Calculations on tetragonal ScMnNi2 (P4/mmm) with DFT (PBEsol) (remark: doubtful: it relaxed to a cell whose proportions differ from the given one's by over 8%) yield a unit cell volume of 52.38 Å³ and a number of formula units Z of 1. With WC, we obtain for orthorhombic InAlP2 (Pmn21) a unit cell volume of 185.1 Å³ and a number of formula units Z of 2. With r2SCAN meta-GGA, we obtain for monoclinic WMo10 (C2/m) a unit cell volume of 344.5 Å³ and a number of formula units Z of 2. With DFT (PBEsol), we obtain for tetragonal LiSbHf2O6 (I-42m) a unit cell volume of 252.1 Å³ and a number of atoms in the cell of 20. With HSE06 hybrid DFT, we obtain for cubic Sc2RuIr (Fm-3m) a unit cell volume of 262.1 Å³, a number of atoms in the cell of 16 and a volume per atom of 16.38 Å³. With r2SCAN meta-GGA, we obtain for trigonal Ga2Ti43O22 (P3m1) a unit cell volume (Z = 1) of 822.1 Å³. With r2SCAN+U, we obtain for α-MoO3 (Pnma) a unit cell volume of 207.5 Å³ and a number of formula units Z of 4. With r2SCAN meta-GGA, we obtain for triclinic Ag4Al4S5O3 (P1) a unit cell volume (16 atoms) of 288.7 Å³. Calculations on hexagonal Sc4SbS3 (P63/mmc) with r2SCAN meta-GGA yield a unit cell volume of 309.8 Å³, a number of atoms in the cell of 16 and a volume per atom of 19.36 Å³. With MS2, we obtain for monoclinic ZnAs2 a unit cell volume (Z = 8) of 547.7 Å³. With DFT (PBEsol), we obtain for monoclinic AgCuSnTe3 (P21/m) a unit cell volume of 302.5 Å³ and a number of atoms in the cell of 12. Calculations on rhombohedral Al2CS (R3m) with PET-OMAD-S (machine-learned potential) yield a unit cell volume (hexagonal axes, 12 atoms) of 183.8 Å³. Calculations on YBC (Cmcm) with r2SCAN meta-GGA yield a unit cell volume of 156.0 Å³ and a number of formula units Z of 4. With MACE-MPA-0 (machine-learned potential), we obtain for tetragonal ordered Sn0.0625Ge0.125Si0.8125 (P-42m) a unit cell volume of 346.2 Å³ and a number of atoms in the cell of 16. Calculations on hexagonal LiBa2CuAs2 (P-6m2) with HSE06 hybrid DFT yield a unit cell volume of 156.5 Å³ and a number of formula units Z of 1. Calculations on tetragonal LaCu2Sb2 (P4/nmm) with r2SCAN+rVV10 yield a unit cell volume of 216.4 Å³, a number of atoms in the cell of 10 and a volume per atom of 21.64 Å³. With HSE06 hybrid DFT, we obtain for hexagonal Sn2CGe (P63mc) a unit cell volume of 174.7 Å³ and a number of atoms in the cell of 8. With SevenNet-0+D3(BJ) (machine-learned potential), we obtain for orthorhombic AlB7P8 (Pmm2) a unit cell volume of 263.1 Å³, a number of atoms in the cell of 16 and a volume per atom of 16.44 Å³. With SevenNet-0 (machine-learned potential), we obtain for orthorhombic HfZrNb2O8 (C222) a unit cell volume (24 atoms) of 335.0 Å³. Calculations on tetragonal SnF4 (I4/mmm) with r2SCAN+rVV10 yield a unit cell volume (Z = 2) of 126.6 Å³ and a volume per atom of 12.66 Å³. Calculations on orthorhombic Na8As2Te (Immm) with r2SCAN meta-GGA yield a unit cell volume (22 atoms) of 543.8 Å³. With HSE12, we obtain for tetragonal LaYCd6 (P4/mmm) a unit cell volume of 193.0 Å³, a number of atoms in the cell of 8 and a volume per atom of 24.12 Å³. With r2SCAN meta-GGA, we obtain for WNb5Al2 (P-4m2) a unit cell volume (8 atoms) of 136.3 Å³. Calculations on orthorhombic YWB4 (Pbam) with r2SCAN+D3(BJ) yield a unit cell volume (24 atoms) of 251.6 Å³.